Simulation summary

When CsTl2ZrBr8 (P2/m) is calculated with r2SCAN+rVV10, the daylight through a 10 nm film is 95 %, the width of hyperbolic range is 1.20 eV and the mean interband ε2 from 800 to 2500 nm is 0.06.
When Sc4TaN5 (Immm) is calculated with r2SCAN, the daylight through a 10 nm film is 80 %, the width of hyperbolic range is 0.40 eV and the mean interband ε2 from 800 to 2500 nm is 16.
We ran r2SCAN on SrZr3N4 (R-3m) and found that its daylight through a 10 nm film is 88 %, its width of hyperbolic range is 0.15 eV and its mean interband ε2 from 800 to 2500 nm is 14.
When Cu2As (P4/nmm) is calculated with r2SCAN, the daylight through a 10 nm film is 48 %, the width of hyperbolic range is 0.00 eV and the mean interband ε2 from 800 to 2500 nm is 21.